Calculated properties

compound  symmetry  functional  result
Ba$_2$PdGe  P2$_1$/m, no. 11  r²SCAN  unit cell volume (8 atoms) 258.0 Å³
Hg$_4$Cd$_3$Se$_2$Te$_5$  R3m, no. 160  BEEF-vdW  cell volume V (hexagonal axes) 1511 Å³; number of atoms in the cell 42; volume per atom 35.97 Å³